First-principles data

With r2SCAN, we obtain for Mg5Ni (Pmma) a wavelength at the reflectance minimum of 660 nm and a reflectance R(λ_dip) of 73 %.